First-principles data

- Os₃Al₂Si₃ (osmium aluminum silicide) (P-1, No. 2): r²SCAN unit cell volume (16 atoms) 226.9 Å³
- V12CrAl3 (Pmmm): r²SCAN unit cell volume (Z = 1) 216.8 Å³, volume per atom 13.55 Å³
- BaAg₃CuS₃ (barium silver copper sulfide) (Cmcm, No. 63): r²SCAN unit cell volume 687.0 Å³, number of formula units Z 4
- Sc2Co3Ru (P63/mmc): r²SCAN unit cell volume 172.1 Å³, number of atoms in the cell 12
- intermetallic FeRu (Pm-3m, No. 221): r²SCAN unit cell volume 26.08 Å³, number of atoms in the cell 2
- Ba₂In₂Se₅ (barium indium selenide) (Pbca, No. 61): r²SCAN unit cell volume 2274 Å³, number of atoms in the cell 72
- NaScCdH₆ (sodium scandium cadmium hydride) (P-6, No. 174): r²SCAN unit cell volume 89.51 Å³, number of formula units Z 1, volume per atom 9.946 Å³
- intermetallic Ti₅Mn₄Sn (P4/mmm, No. 123): r²SCAN unit cell volume (Z = 1) 157.2 Å³, volume per atom 15.72 Å³